First-principles data

| Crystal | Space group | System | Functional | Remark | Magnetization M [μ_B/atom] |
|---|---|---|---|---|---|
| PtAgCl₆ | C2/c | - | r²SCAN+rVV10 | - | 0.00 |
| In₂BeO₄ | Pnma | - | r²SCAN | - | 0.00 |
| VZr₂C | P6₃/mmc | (112̄0)-oriented surface, 8.0 Å slab | GGA-PBEsol | doubtful: the cells may differ in a second way, such as a distortion that only some of them made, so their differences needn't come from the stated change | 0.00 |
| Ta3NbC4 | Cmmm | - | r²SCAN | - | 0.00 |
| Ti₂FeVMn₄N₂ | I4/mmm | - | GGA-PBEsol | doubtful | 0.13 |
| SnMnLi₂Se₄ | I4̄ | -3% (001) biaxial strain | HSE | - | 0.00 |
| Al₁₃Fe₃ | R3c | - | r²SCAN | - | 0.00 |
| Co₈WTiTa₂ | P4̄m2 | at p = 2 GPa | r²SCAN | - | 1.01 |